Computed values

With PBEsol, we obtain for As2 In3 Sb1 (P3m1) a volume of the unit cell (6 atoms) of 182.1 Å³.
With r2SCAN, we obtain for SiSn (F-43m) a unit cell volume of 219.0 Å³ and a number of formula units Z of 4.
Calculations on P1 S1 Se2 Zn2 (C2/m) with HSE06 yield a volume of the conventional unit cell of 605.0 Å³, a number of atoms in the cell of 24 and a volume per atom of 25.21 Å³.
With r2SCAN+U, we obtain for Hf2 Ni1 O6 (I4/mmm) a conventional cell volume (Z = 2) of 175.5 Å³.
With r2SCAN, we obtain for Ag2 Ca3 Sn3 (Cmcm) a conventional cell volume (Z = 4) of 837.4 Å³.
With r2SCAN+rVV10, we obtain for WSeTe (P63mc) a unit cell volume of 138.6 Å³ and a number of atoms in the cell of 6.
Calculations on rock-salt HgSe (Fm-3m) with LDA yield a cell volume V of 177.1 Å³ and a number of formula units Z of 4.
With HSE06, we obtain for Mg1 O6 Pt3 (Cmmm) a cell volume V of 221.0 Å³ and a number of atoms in the cell of 20.
With r2SCAN, we obtain for Sc3Pt4Al (P4/mmm) a cell volume (Z = 1) of 135.0 Å³.
With r2SCAN, we obtain for Co1 Mn1 Sn1 Ti1 (F-43m) a unit cell volume (16 atoms) of 218.5 Å³ and a volume per atom of 13.66 Å³.
Calculations on As1 Cs3 (P6_3cm) with vdW-DF-cx yield a conventional cell volume (24 atoms) of 1075 Å³.
With r2SCAN, we obtain for Al1 Rh2 Ta1 (P4/mmm) a unit cell volume (Z = 1) of 57.61 Å³ and a volume per atom of 14.40 Å³.
Calculations on Hf2S5 (P21/m) with r2SCAN+rVV10 yield a unit-cell volume (Z = 2) of 300.3 Å³.
With LDA, we obtain for Cr3Ge2 (P-6m2) a unit cell volume (5 atoms) of 66.08 Å³ and a volume per atom of 13.22 Å³.
With r2SCAN+rVV10, we obtain for As3 Pb4 (R-3m) a unit-cell volume (hexagonal axes) of 589.3 Å³ and a number of atoms in the cell of 21.
Calculations on PrHBr2 (P63/mmc) with PBE yield a conventional cell volume of 228.0 Å³ and a number of atoms in the cell of 8.
With MACE-MPA-0 (machine-learned potential), we obtain for Ba1 Bi1 Se3 (P-1) a unit cell volume of 328.8 Å³ and a number of formula units Z of 2.
Calculations on Al1 As1 Ga2 In1 P3 (Imm2) with GFN1-xTB (tight binding) yield a volume of the unit cell (32 atoms) of 736.7 Å³ and a volume per atom of 23.02 Å³.
Calculations on zinc-blende InP (F-43m) with r2SCAN yield a unit cell volume of 205.8 Å³ and a number of atoms in the cell of 8.
Calculations on Al1 Mo1 (P6_3/mmc) with optB88-vdW yield a unit-cell volume (4 atoms) of 62.41 Å³.
With SevenNet-0 (machine-learned potential), we obtain for Sr2SnTiO6 (P4/mmm) a cell volume (Z = 1) of 130.8 Å³.
With r2SCAN+rVV10, we obtain for Cl6 Cs2 In1 Rb1 (R-3) a cell volume V (hexagonal axes) of 1008 Å³ and a number of atoms in the cell of 30.
With PET-OMAD-S (machine-learned potential), we obtain for S4 Sn1 Ti1 (P2_1/c) a cell volume (12 atoms) of 226.9 Å³ and a volume per atom of 18.91 Å³.
With r2SCAN, we obtain for Ca6 Mg1 Ni1 Sn1 (Immm) a cell volume (Z = 4) of 1113 Å³ and a volume per atom of 30.92 Å³.
Calculations on As2 In5 Sb3 (R3m) with MACE-MPA-0 (machine-learned potential) yield a unit cell volume (hexagonal axes, 30 atoms) of 1007 Å³ and a volume per atom of 33.55 Å³.
With r2SCAN, we obtain for Br1 N3 Sr2 U1 (P6_3/mmc) a unit-cell volume of 293.3 Å³ and a number of atoms in the cell of 14.
Calculations on Ca1 Lu3 N2 O2 (R-3m) with PBE yield a volume of the unit cell (hexagonal axes, Z = 3) of 323.5 Å³ and a volume per atom of 13.48 Å³.
Calculations on MoCuAl4 (P4/mmm) with EAM (force field) (remark: doubtful: it relaxed to a cell whose proportions differ from the given one's by over 8%) yield a conventional cell volume of 114.1 Å³ and a number of atoms in the cell of 6.
Calculations on Ge2 S1 Se1 (Pm) with r2SCAN+rVV10 yield a volume of the conventional unit cell of 360.0 Å³ and a number of formula units Z of 4.
Calculations on O10 Ti1 Zr4 (Immm) with rigid-ion Morse (force field) yield a cell volume of 324.9 Å³, a number of formula units Z of 2 and a volume per atom of 10.83 Å³.
Calculations on As1 Mg2 P1 S6 (R3) with HSE06+D3(BJ) yield a cell volume (hexagonal axes) of 602.7 Å³ and a number of formula units Z of 3.
Calculations on RaZrN2 (P4/nmm) with r2SCAN yield a volume of the unit cell of 152.7 Å³ and a number of atoms in the cell of 8.